Computed values

crystal	space group	system	theory	result
BaAuSe2	P4mm, No. 99	-	r2SCAN+rVV10	energy of formation -1.18 eV/atom
ZrWV4	F-43m, No. 216	-	MACE-MPA-0 (machine-learned potential)	bulk modulus 194 GPa
Y2MnCrO6	P21/c, No. 14	300 K	r2SCAN+U	median free path (heat carriers) 44 nm; median speed (heat carriers) 3.6 km/s; median lifetime (heat carriers) 12 ps
Rb2MgO2	Ibam, No. 72	-	r2SCAN	density 3.98 g/cm³; energy above competing phases 3 meV/atom; cohesive energy 3.60 eV/atom